Computed values

According to r²SCAN+rVV10, amorphous Sn72Ga28 oxide (remark: a learned potential made the glass) has an optical relative permittivity ε_opt of 4.17 and an ε_s of 14.7. According to r²SCAN+rVV10, amorphous 81.9HfO2-6.4Al2O3-11.7TiO2 (mol%) (remark: a learned potential made the glass) has an optical relative permittivity ε_opt of 4.35 and an ε_s of 19.0. At the r²SCAN+rVV10 level, amorphous Sb29Ge8Se53Te10 (remark: a learned potential made the glass) shows an optical relative permittivity ε_opt of 10.4 and an ε_s of 25.3. At the r²SCAN+rVV10 level, amorphous Si23Ge14Se63 (remark: a learned potential made the glass) shows an optical relative permittivity ε_opt of 5.39 and an ε_s of 8.04. At the r²SCAN+rVV10 level, amorphous Sn58In31Ge11 oxide (remark: a learned potential made the glass) shows an optical relative permittivity ε_opt of 4.23 and an ε_s of 14.6. According to r²SCAN+rVV10, amorphous As35Sb12Te53 (remark: a learned potential made the glass) has an optical relative permittivity ε_opt of 17.0 and an ε_s of 32.9. At the r²SCAN+rVV10 level, amorphous Ta89Hf11 oxide (remark: a learned potential made the glass) shows an optical relative permittivity ε_opt of 4.22 and an ε_s of 18.6. According to r²SCAN+rVV10, amorphous 61.5HfO2-18.3Al2O3-20.1SiO2 (mol%) (remark: a learned potential made the glass) has an optical relative permittivity ε_opt of 3.61 and an ε_s of 12.9. At the r²SCAN+rVV10 level, amorphous Si91Zr9 oxynitride with 39% N (remark: a learned potential made the glass) shows an optical relative permittivity ε_opt of 3.08 and an ε_s of 6.46. At the r²SCAN+rVV10 level, amorphous 65HfO2-35TiO2 (mol%) (remark: a learned potential made the glass) shows an optical relative permittivity ε_opt of 4.81 and an ε_s of 22.8. According to r²SCAN+rVV10, amorphous Si65La35 oxynitride with 55% N (remark: a learned potential made the glass) has an optical relative permittivity ε_opt of 4.10 and an ε_s of 14.7. At the r²SCAN+rVV10 level, amorphous Zr0.73Hf0.27O0.819N0.787 (remark: a learned potential made the glass) shows an optical relative permittivity ε_opt of 6.31 and an ε_s of 33.4. At the r²SCAN+rVV10 level, amorphous Si0.78B0.22O1.025N0.577 (remark: a learned potential made the glass) shows an optical relative permittivity ε_opt of 2.75 and an ε_s of 5.15. According to r²SCAN+rVV10, amorphous Si0.7Sr0.3O0.42N0.853 (remark: a learned potential made the glass) has an optical relative permittivity ε_opt of 3.52 and an ε_s of 10.5. According to r²SCAN+rVV10, amorphous Si65B35 oxynitride with 55% N (remark: a learned potential made the glass) has an optical relative permittivity ε_opt of 3.08 and an ε_s of 5.81. At the r²SCAN+rVV10 level, amorphous Si42Al23Mg23Sr12 oxynitride with 44% N (remark: a learned potential made the glass) shows an optical relative permittivity ε_opt of 3.29 and an ε_s of 9.83. According to r²SCAN+rVV10, amorphous As14Se86 (remark: a learned potential made the glass) has an optical relative permittivity ε_opt of 7.36 and an ε_s of 9.58. According to r²SCAN+rVV10, amorphous Si0.65Ca0.19B0.16O0.901N0.552 (remark: a learned potential made the glass) has an optical relative permittivity ε_opt of 3.00 and an ε_s of 7.51. At the r²SCAN+rVV10 level, amorphous Si61Sr20Al19 oxide (remark: a learned potential made the glass) shows an optical relative permittivity ε_opt of 2.40 and an ε_s of 6.93. At the r²SCAN+rVV10 level, amorphous Y54Hf46 oxide (remark: a learned potential made the glass) shows an optical relative permittivity ε_opt of 4.05 and an ε_s of 19.5. At the r²SCAN+rVV10 level, amorphous 58.8SnO2-17.6In2O3-23.5GeO2 (mol%) (remark: a learned potential made the glass) shows an optical relative permittivity ε_opt of 4.11 and an ε_s of 14.4. At the r²SCAN+rVV10 level, amorphous 71.8SnO2-14.7Ga2O3-13.5In2O3 (mol%) (remark: a learned potential made the glass) shows an optical relative permittivity ε_opt of 4.11 and an ε_s of 13.8. At the r²SCAN+rVV10 level, amorphous Sb39Ge5Se56 (remark: a learned potential made the glass) shows an optical relative permittivity ε_opt of 11.4 and an ε_s of 29.6. At the r²SCAN+rVV10 level, amorphous Sn52Ga27In11Zn10 oxide (remark: a learned potential made the glass) shows an optical relative permittivity ε_opt of 4.18 and an ε_s of 14.9. According to r²SCAN+rVV10, amorphous 59.5Bi2O3-27.6SiO2-12.9Nb2O5 (mol%) (remark: a learned potential made the glass) has an optical relative permittivity ε_opt of 4.57 and an ε_s of 26.1. At the r²SCAN+rVV10 level, amorphous Hf58La21Si21 oxide (remark: a learned potential made the glass) shows an optical relative permittivity ε_opt of 3.94 and an ε_s of 17.9. At the r²SCAN+rVV10 level, amorphous 67Ta2O5-33La2O3 (mol%) (remark: a learned potential made the glass) shows an optical relative permittivity ε_opt of 4.14 and an ε_s of 19.9. At the r²SCAN+rVV10 level, amorphous B8C86H6 (3.199 g/cc) (remark: a learned potential made the glass; the glass is under strong stress) shows an optical relative permittivity ε_opt of 7.96 and an ε_s of 9.01. At the r²SCAN+rVV10 level, amorphous ZrTiO4 (remark: a learned potential made the glass) shows an optical relative permittivity ε_opt of 5.14 and an ε_s of 26.2. According to r²SCAN+rVV10, amorphous Hf57Mg43 oxide (remark: a learned potential made the glass) has an optical relative permittivity ε_opt of 3.84 and an ε_s of 17.3. According to r²SCAN+rVV10, amorphous Hf0.53Y0.47O1.24N0.35 (remark: a learned potential made the glass) has an optical relative permittivity ε_opt of 4.76 and an ε_s of 21.5. According to r²SCAN+rVV10, amorphous As22Ge15Te63 (remark: a learned potential made the glass) has an optical relative permittivity ε_opt of 16.2 and an ε_s of 25.9.